First-principles data

Pu3CdK4O12 in Im-3m, No. 229; r2SCAN+U; magnitude of ms(Pu) with SOC 1.81 Bohr magnetons; net μ_spin (SOC) 5.66 μB per formula unit
PuLa3O4Cl4 in Pmm2, No. 25; r2SCAN+U; magnitude of ms(Pu) with SOC 4.24 Bohr magnetons; net μ_spin (SOC) 4.84 μB per formula unit
NpAuCl6 in P-1, No. 2; r2SCAN+rVV10; magnitude of ms(Np) with SOC 2.00 Bohr magnetons
UKGeO5 in C2/c, No. 15; r2SCAN+U; magnitude of ms(U) with SOC 0.83 Bohr magnetons
Pb3Pu in Pm-3m, No. 221; r²SCAN; magnitude of ms(Pu) with SOC 5.16 Bohr magnetons
Cu3Hf2 in I4/mmm, No. 139; r²SCAN; magnitude of ms(Hf) with SOC 0.18 Bohr magnetons
NpTl4Te4 in C2/m, No. 12; r2SCAN+rVV10; magnitude of ms(Np) with SOC 3.14 Bohr magnetons
B2 PuAs; r²SCAN; magnitude of ms(Pu) with SOC 4.84 Bohr magnetons
PtPd9Co2 in P4/mmm, No. 123; r²SCAN; magnitude of ms(Co) with SOC 2.32 Bohr magnetons; magnitude of ms(Pt) with SOC 0.24 Bohr magnetons; net μ_spin (SOC) 7.50 μB per formula unit
CeTlNa2I6 in R3, No. 146; r2SCAN+U; magnitude of ms(Ce) with SOC 1.02 Bohr magnetons; net μ_spin (SOC) 0.99 μB per formula unit
MoWO4 in P-1, No. 2; r²SCAN; magnitude of ms(Mo) with SOC 0.49 Bohr magnetons
WTl2I2Cl4 in C2/m, No. 12; r2SCAN+U+rVV10; magnitude of ms(W) with SOC 1.22 Bohr magnetons
Ir3FeCa2Ge4 in P-4m2, No. 115; r²SCAN; magnitude of ms(Fe) with SOC 2.69 Bohr magnetons
AlAuAgMn in F-43m, No. 216; r²SCAN; magnitude of ms(Mn) with SOC 4.10 Bohr magnetons; net μ_spin (SOC) 4.12 μB per formula unit
Ti6MnSb2 in P-62m; r²SCAN; magnitude of ms(Mn) with SOC 2.28 Bohr magnetons
Bi2MnInO6 in P1; r2SCAN+U; magnitude of ms(Mn) with SOC 3.36 Bohr magnetons; net μ_spin (SOC) 3.99 μB per formula unit
Ir3Co in C2/m, No. 12; r²SCAN; magnitude of ms(Co) with SOC 1.93 Bohr magnetons
Tl2CuPa2S6 in C2/m; r2SCAN+rVV10; magnitude of ms(Pa) with SOC 0.35 Bohr magnetons; net μ_spin (SOC) 0.82 μB per formula unit
RbSn2VF8 in P-1; r2SCAN+U+rVV10; magnitude of ms(V) with SOC 1.52 Bohr magnetons; net μ_spin (SOC) 2.00 μB per formula unit
Ta6CoRh5 in Immm; r²SCAN; magnitude of ms(Co) with SOC 1.20 Bohr magnetons; net μ_spin (SOC) 0.48 μB per formula unit
TaV3Te8 in P-6m2; r2SCAN+rVV10; magnitude of ms(Ta) with SOC 0.10 Bohr magnetons; magnitude of ms(V) with SOC 1.30 Bohr magnetons; net μ_spin (SOC) 1.27 μB per formula unit
NpH2F4 in P2/m, No. 10; r2SCAN+rVV10; magnitude of ms(Np) with SOC 2.47 Bohr magnetons; net μ_spin (SOC) 2.87 μB per formula unit
Ni2Tl2O5 in P4/mmm, No. 123; r2SCAN+U; magnitude of ms(Ni) with SOC 1.34 Bohr magnetons
MgCa2SbO6 in P21/c, No. 14; r²SCAN; magnitude of ms(O) with SOC 0.16 Bohr magnetons; net μ_spin (SOC) 1.00 μB per formula unit
Sc2I3Cl in C2/m, No. 12; r2SCAN+rVV10; magnitude of ms(Sc) with SOC 0.56 Bohr magnetons
pyrochlore Ru2Yb2O7; r²SCAN; magnitude of ms(Yb) with SOC 0.75 Bohr magnetons; magnitude of ms(Ru) with SOC 1.22 Bohr magnetons
PuTl2O4 in C2/m, No. 12; r²SCAN; magnitude of ms(Pu) with SOC 1.58 Bohr magnetons
Hg4AgF10 in C2/m, No. 12; r²SCAN; magnitude of ms(Ag) with SOC 0.54 Bohr magnetons
PuKO3Cl in Cmcm, No. 63; r2SCAN+U; magnitude of ms(Pu) with SOC 1.53 Bohr magnetons; net μ_spin (SOC) 1.84 μB per formula unit
Sn3MnSe4 in Cmmm, No. 65; r2SCAN+rVV10; magnitude of ms(Mn) with SOC 4.44 Bohr magnetons
LiLaNp2O8 in Cmmm; r²SCAN; magnitude of ms(Np) with SOC 0.85 Bohr magnetons
Al2NiTeO6 in C2/c, No. 15; r2SCAN+U; magnitude of ms(Ni) with SOC 1.70 Bohr magnetons